{"compound": "Ag2Cu3InSn2", "space_group": "Pm", "method": "DFT (PBE)", "cell volume (8 atoms) [Å³]": 149.2, "volume per atom [Å³]": 18.66}
{"compound": "Sn2Be2PAs3", "space_group": "C2, monoclinic", "method": "DFT (PBEsol)", "cell volume [Å³]": 340.5, "number of atoms in the cell": 16, "volume per atom [Å³]": 21.28}
{"compound": "rock salt InP", "space_group": "Fm-3m, cubic", "method": "r2SCAN meta-GGA", "cell volume [Å³]": 165.9, "number of formula units Z": 4, "volume per atom [Å³]": 20.74}
{"compound": "Li2SiSe3", "space_group": "Cc", "method": "r2SCAN meta-GGA", "cell volume [Å³]": 550.2, "number of formula units Z": 4}
{"compound": "MgPa2O6", "space_group": "C2/c", "method": "HSE06 hybrid DFT", "cell volume [Å³]": 444.2, "number of atoms in the cell": 36}
{"compound": "Ba-Ta-Ag compound BaTaAg", "space_group": "P2_1/m, monoclinic", "method": "r2SCAN meta-GGA", "cell volume (Z = 24) [Å³]": 2149, "volume per atom [Å³]": 29.85}
{"compound": "hafnium zirconium sulfide (HfZrS4)", "space_group": "P2_1/m, monoclinic", "method": "DFT (PBEsol)", "cell volume [Å³]": 233.8, "number of atoms in the cell": 12}
{"compound": "NiAl3", "space_group": "R-3m", "method": "DFT (PBEsol)", "cell volume (hexagonal axes, 12 atoms) [Å³]": 170.0}
{"compound": "titanium zinc nitride (Ti3ZnN2)", "space_group": "P6_3/mmc, hexagonal", "method": "r2SCAN meta-GGA", "cell volume (12 atoms) [Å³]": 142.3}
{"compound": "zinc molybdenum oxide (Zn3MoO6)", "space_group": "R3, rhombohedral", "method": "OFR2", "cell volume (hexagonal axes, 30 atoms) [Å³]": 322.9}
{"compound": "double perovskite PtZnLa2O6", "method": "DFT (PBEsol)", "cell volume [Å³]": 248.9, "number of atoms in the cell": 20}
{"compound": "HfTiSb", "space_group": "P4/nmm", "method": "r2SCAN meta-GGA", "cell volume [Å³]": 120.5, "number of atoms in the cell": 6}